First-principles data

crystal, symmetry, system, method, remark, result
Sr3AcMn2O8, "Amm2, no. 38", -, r2SCAN+U, -, saturation magnetisation μ_0M_s 0.43 T; spin polarisation at the Fermi level 100 %
Sr2Sn, "Pnma, no. 62", at 600 K, r²SCAN, -, phonon frequency at which cumulative κ_lat reaches 50% of the total 33 1/cm; phonon frequency at which cumulative κ_lat reaches 90% of the total 89 1/cm
ScIn2W2N4, "R-3m, no. 166", -, r2SCAN+rVV10, -, net magnetic moment μ 0.00 μB per atom
AgCd2AlO4 (100) surface, "I-42m, no. 121", 12.6 Å film, HSE06, -, surface ionization potential 7.44 eV
vaterite-type ErBO3, "C2/c, no. 15", -, HSE06, 4f levels left out, theoretical direct gap Eg^dir 7.47 eV
BiInO3, "P-1, no. 2", -, r²SCAN, -, net magnetic moment μ 0.00 μB per atom
Y2MnS4, "Cmc21, no. 36", "N substituting for S (N(S)) (site 4 of 4), 1 in 16", r²SCAN, not the ground state, total magnetic moment per cell 19 μB; maximum local spin moment 4.387 μB
Na2Mn2RhO6, "C2/m, no. 12", -, r2SCAN+U, -, theoretical insulating-spin bandgap 2.58 eV